Calculations on Ge₃Sn [Fm-3m] with PBE yield a volume of the unit cell of 344.5 Å³ and a number of formula units Z of 4.
Calculations on In3Al2SbSe6 [C2/m] with r2SCAN yield a volume of the unit cell of 603.1 Å³ and a number of formula units Z of 2.
With r2SCAN+rVV10, we obtain for Mn₂NiGa martensite [I-4m2] a volume of the unit cell (Z = 2) of 100.4 Å³.
With r2SCAN, we obtain for Cd2SSe [P3m1] a volume of the unit cell (4 atoms) of 108.4 Å³.
Calculations on the Cu-Al compound CuAl₇ [P-6m2] with EAM (force field) yield a volume of the unit cell of 130.3 Å³ and a number of formula units Z of 1.
Calculations on the Ba-Hg-In compound Ba₂HgIn₃ [Cm] with r2SCAN yield a volume of the unit cell of 387.0 Å³ and a number of atoms in the cell of 12.
With PBEsol, we obtain for D022 VNi3 [I4/mmm] a volume of the unit cell of 86.11 Å³ and a number of formula units Z of 2.
With PET-OMat-S (machine-learned potential), we obtain for Y₂SiAlC [P4/mmm] a volume of the unit cell (Z = 1) of 94.59 Å³ and a volume per atom of 18.92 Å³.
Calculations on MgHfO3 [R-3] with PBE yield a volume of the unit cell (hexagonal axes) of 350.6 Å³, a number of formula units Z of 6 and a volume per atom of 11.69 Å³.
With PBEsol, we obtain for the gallium aluminum nitride GaAl₂N₃ [P3m1] a volume of the unit cell (6 atoms) of 64.66 Å³.
Calculations on rock-salt strontium oxide [Fm-3m] with r2SCAN yield a volume of the unit cell (8 atoms) of 137.4 Å³.
Calculations on L10 FeNi [P4/mmm] with PBEsol yield a volume of the unit cell of 21.54 Å³, a number of formula units Z of 1 and a volume per atom of 10.77 Å³.
Calculations on Y4Cd2MgZnAs4O4 [I-42m] with SevenNet-0 (machine-learned potential) yield a volume of the unit cell of 605.8 Å³, a number of formula units Z of 2 and a volume per atom of 18.93 Å³.
Calculations on ε-indium(III) sulfide with r2SCAN yield a volume of the unit cell (hexagonal axes) of 669.0 Å³ and a number of formula units Z of 6.
Calculations on calcium iodide [Pnnm] with r2SCAN yield a volume of the unit cell of 251.4 Å³, a number of atoms in the cell of 6 and a volume per atom of 41.89 Å³.
With PBE, we obtain for ordered Mg₀.₅Zn₀.₅S₀.₅Se₀.₅ [P3m1] a volume of the unit cell (4 atoms) of 93.56 Å³ and a volume per atom of 23.39 Å³.